DFT results

Ti4InSiN2 [P-6m2, #187] by r²SCAN -> density of states at the Fermi level 0.52 per eV per atom
TiFe4Rh intermetallic [F-43m, #216] by r²SCAN -> density of states at the Fermi level 0.85 per eV per atom
zinc gallium chromium sulfide (Zn3GaCr8S16) [R3m, #160] by r²SCAN -> density of states at the Fermi level 0.24 per eV per atom
Fe2Pd8Zn intermetallic [C2/m, #12] by r²SCAN -> density of states at the Fermi level 0.51 per eV per atom